First-principles data

## Pt2LaSr7 in R-3m, No. 166
r²SCAN results
unit cell volume (hexagonal axes, 30 atoms): 1367 Å³

## Sn3Sr2BaO9 in C2, No. 5
r²SCAN results
unit cell volume (Z = 4): 814.8 Å³